Simulation summary

r2SCAN+rVV10 run on Co2ZnGa4Ge in P42/m finished: magnetic moment = 0.00 μB per formula unit
r²SCAN run on Ag5SbS4 in Cmc21 finished: magnetic moment = 0.00 μB/formula unit
r²SCAN run on monoclinic Cu4Fe2SiGeS8 in Pm (remark: another spin order may be lower) finished: total spin moment per formula unit = 8.0 μB
HSE06+D3 run on CuSbSe2 in Pnma finished: net moment = 0.00 μB per formula unit
HSE run on Cs3CrO8 in I-42m (remark: another spin order may be lower) finished: magnetic moment = 1.00 μB per formula unit
r²SCAN run on monoclinic Mn3Cr2Se6 in C2/m finished: total spin moment = 0.00 μB per formula unit
r2SCAN+rVV10 run on tetragonal Be12Cr in I4/mmm finished: net magnetic moment = 1.94 μB/formula unit
r²SCAN run on monoclinic Co4Rh3Ir2 in C2/m finished: total spin moment = 0.00 μB per formula unit
r²SCAN run on rhombohedral SrAl2O(BO3)2 in R-3c finished: total spin moment per formula unit = 0.00 μB
r²SCAN run on tetragonal CeRuTl in P4/nmm finished: net magnetic moment = 0.00 μB/formula unit
r²SCAN run on monoclinic BaCdAlF7 in P2_1/c finished: total magnetic moment per formula unit = 0.00 μB
r2SCAN+U run on CsMnBr4 in R-3 finished: net moment = 4.00 μB per formula unit
r2SCAN+rVV10 run on PaOsSe4 in P2/m finished: magnetic moment = 0.00 μB/formula unit
HSE run on tetragonal NaCuSnSe2 in P4/nmm finished: net magnetic moment = 0.00 μB/formula unit
r2SCAN+rVV10 run on monoclinic Fr2PuTe3 in C2/m finished: total spin moment per formula unit = 0.00 μB
HSE run on trigonal NiTe2O6F2 in P-3 (remark: another spin order may be lower) finished: net magnetic moment = 2.00 μB/formula unit
r²SCAN run on orthorhombic NaGeB6P in Amm2 finished: net magnetic moment = 0.00 μB per formula unit
r2SCAN+rVV10 run on trigonal rubidium hexachlorohafnate (Rb2HfCl6) in P-3m1 finished: net magnetic moment per formula unit = 0.00 μB
r²SCAN run on hexagonal Mn3Fe3Ge2 in P-6m2 finished: net moment = 10.67 μB/formula unit
GGA-PBEsol run on monoclinic CdMnS2 in C2/m finished: magnetic moment per formula unit = 0.00 μB
r²SCAN run on tetragonal TiNiAl2 in I4/mmm (remark: another spin order may be lower) finished: net moment = 1.95 μB per formula unit
r²SCAN run on cubic Sr2TiFeO6 in Fm-3m (remark: other calculations of this phase find no net moment) finished: total magnetic moment per formula unit = 4.0 μB
r²SCAN run on tetragonal RaZnSbAs in P4/nmm finished: magnetic moment per formula unit = 0.00 μB
r2SCAN+rVV10 run on Ca2CoO2Cl2 in I4/mmm (remark: another spin order may be lower) finished: net moment = 2.58 μB/formula unit